Simulation summary

Calculations on orthorhombic Na2ThF6 [Immm, No. 71] with PBEsol yield a volume of the conventional unit cell (18 atoms) of 259.8 Å³.

Calculations on monoclinic TaSbO5 [Cc, No. 9] with r2SCAN+rVV10 yield a cell volume of 325.1 Å³, a number of atoms in the cell of 28 and a volume per atom of 11.61 Å³.

With r2SCAN, we obtain for La3MgBi5 [P63/mcm] a conventional cell volume (Z = 2) of 554.2 Å³.

Calculations on trigonal Ti3VC2Ga2 [P3m1, No. 156] with HSE06 yield a conventional cell volume of 103.6 Å³ and a number of atoms in the cell of 8.

Calculations on monoclinic AgSe2O5 [C2/c, No. 15] with optPBE-vdW yield a unit cell volume of 513.3 Å³ and a number of formula units Z of 4.

Calculations on orthorhombic Pt3Zn3Sn2 [Pmm2, No. 25] with PBE yield a unit cell volume (8 atoms) of 145.2 Å³ and a volume per atom of 18.15 Å³.

Calculations on tetragonal MgPb4SSe4 [I4/m, No. 87] with HSE06 yield a unit cell volume (20 atoms) of 544.2 Å³ and a volume per atom of 27.21 Å³.

Calculations on orthorhombic YMnInS3 [Cmcm, No. 63] with r2SCAN yield a volume of the conventional unit cell (24 atoms) of 593.5 Å³.

Calculations on tetragonal Zr2V6Sb9 [P4/nmm, No. 129] with PBEsol yield a conventional cell volume (34 atoms) of 661.3 Å³.

Calculations on cubic Ag [Im-3m, No. 229] with LDA yield a unit cell volume (2 atoms) of 32.17 Å³ and a volume per atom of 16.09 Å³.

Calculations on Cs2LaCuCl6 [Fm-3m] with r2SCAN+rVV10 yield a unit cell volume (40 atoms) of 1176 Å³.

Calculations on cubic CoScTe [F-43m, No. 216] with r2SCAN yield a cell volume (Z = 4) of 217.6 Å³.

With r2SCAN+SOC, we obtain for La2SrIn [P4/mmm] a unit-cell volume (Z = 1) of 146.5 Å³.

Calculations on trigonal Cs3AcAs2O6 [P-3m1, No. 164] with r2SCAN yield a cell volume V (Z = 1) of 272.2 Å³.

Calculations on monoclinic Ga2Hf2O7 [C2/m, No. 12] with r2SCAN yield a volume of the conventional unit cell (22 atoms) of 272.9 Å³.

Calculations on Sc5CoGa4 [P4/mmm] with PBEsol yield a unit cell volume of 174.3 Å³ and a number of formula units Z of 1.

Calculations on rhombohedral Co2Ni2Cu [R3m, No. 160] with EAM (force field) yield a unit-cell volume (hexagonal axes) of 167.5 Å³ and a number of formula units Z of 3.

Calculations on monoclinic SrHfSb6 [Cm, No. 8] with PET-MAD-S 1.6 (machine-learned potential) yield a unit cell volume (16 atoms) of 460.3 Å³.

Calculations on monoclinic CuFe2Cl8 [C2/m, No. 12] with r2SCAN+U+rVV10 yield a unit-cell volume (Z = 2) of 542.7 Å³.

Calculations on tetragonal Fe9PtPd2 [P4/mmm, No. 123] with MACE-MPA-0 (machine-learned potential) yield a cell volume (Z = 1) of 156.3 Å³.

With r2SCAN+rVV10, we obtain for tetragonal Pb4Zr3O10 [I4/mmm, No. 139] a unit cell volume of 502.8 Å³ and a number of formula units Z of 2.

With PET-MAD-S 1.6 (machine-learned potential), we obtain for trigonal Hg2ZnSSe2 [P3m1, No. 156] a cell volume (12 atoms) of 313.2 Å³.

Calculations on monoclinic CsKScBiS4 [P2/m, No. 10] with r2SCAN yield a unit cell volume of 214.6 Å³, a number of formula units Z of 1 and a volume per atom of 26.82 Å³.

With r2SCAN, we obtain for trigonal MnRe2O8 [P-3m1, No. 164] a unit cell volume (Z = 1) of 185.0 Å³ and a volume per atom of 16.82 Å³.